{"compound": "MgPt₅P", "space_group": "P4/mmm", "method": "PBEsol + SOC", "relative increase in electrical resistivity with temperature at 300 K [% per K]": 0.36, "77 K resistivity [μΩ·cm]": 3.5, "lowest 8 nm nanowire resistivity among the three axes at 300 K [μΩ·cm]": 34, "current-weighted electron mean free path at 300 K [nm]": 9.8, "τ_Drude (300 K) [fs]": 17, "κe (Wiedemann–Franz, 300 K) [W/m·K]": 37}
{"compound": "Sc₃AgGa₅", "space_group": "P6̄2m", "method": "r2SCAN", "relative increase in electrical resistivity with temperature at 300 K [% per K]": 0.36, "77 K resistivity [μΩ·cm]": 11, "lowest 8 nm nanowire resistivity among the three axes at 300 K [μΩ·cm]": 80, "current-weighted electron mean free path at 300 K [nm]": 3.8, "τ_Drude (300 K) [fs]": 7.5, "κe (Wiedemann–Franz, 300 K) [W/m·K]": 11}
{"compound": "ZrNi₂Al₅", "space_group": "I4/mmm", "method": "r2SCAN", "relative increase in electrical resistivity with temperature at 300 K [% per K]": 0.39, "77 K resistivity [μΩ·cm]": 1.6, "lowest 8 nm nanowire resistivity among the three axes at 300 K [μΩ·cm]": 26, "current-weighted electron mean free path at 300 K [nm]": 14, "τ_Drude (300 K) [fs]": 20, "κe (Wiedemann–Franz, 300 K) [W/m·K]": 52}
{"compound": "Ca₂RhAgN", "space_group": "P4/mmm", "method": "r2SCAN", "relative increase in electrical resistivity with temperature at 300 K [% per K]": 0.39, "77 K resistivity [μΩ·cm]": 1.3, "lowest 8 nm nanowire resistivity among the three axes at 300 K [μΩ·cm]": 6.5, "current-weighted electron mean free path at 300 K [nm]": 18, "τ_Drude (300 K) [fs]": 27, "κe (Wiedemann–Franz, 300 K) [W/m·K]": 88}
{"compound": "Nb₂Ge", "space_group": "I4/mcm", "method": "r2SCAN", "relative increase in electrical resistivity with temperature at 300 K [% per K]": 0.36, "77 K resistivity [μΩ·cm]": 10, "lowest 8 nm nanowire resistivity among the three axes at 300 K [μΩ·cm]": 62, "current-weighted electron mean free path at 300 K [nm]": 3.1, "τ_Drude (300 K) [fs]": 6.9, "κe (Wiedemann–Franz, 300 K) [W/m·K]": 11}
{"compound": "Sm3Rh2", "space_group": "R-3", "method": "r2SCAN", "relative increase in electrical resistivity with temperature at 300 K [% per K]": 0.34, "77 K resistivity [μΩ·cm]": 38, "lowest 8 nm nanowire resistivity among the three axes at 300 K [μΩ·cm]": 210, "current-weighted electron mean free path at 300 K [nm]": 2.3, "τ_Drude (300 K) [fs]": 7.6, "κe (Wiedemann–Franz, 300 K) [W/m·K]": 4.3}
{"compound": "AlB2-type NbB₂", "method": "r2SCAN", "relative increase in electrical resistivity with temperature at 300 K [% per K]": 0.44, "77 K resistivity [μΩ·cm]": 0.94, "lowest 8 nm nanowire resistivity among the three axes at 300 K [μΩ·cm]": 17, "current-weighted electron mean free path at 300 K [nm]": 6.7, "τ_Drude (300 K) [fs]": 6.6, "κe (Wiedemann–Franz, 300 K) [W/m·K]": 74}
{"compound": "LaY₂Cu₂Al₇", "space_group": "R3̄m", "method": "r2SCAN", "relative increase in electrical resistivity with temperature at 300 K [% per K]": 0.38, "77 K resistivity [μΩ·cm]": 3.0, "lowest 8 nm nanowire resistivity among the three axes at 300 K [μΩ·cm]": 40, "current-weighted electron mean free path at 300 K [nm]": 9.0, "τ_Drude (300 K) [fs]": 15, "κe (Wiedemann–Franz, 300 K) [W/m·K]": 31}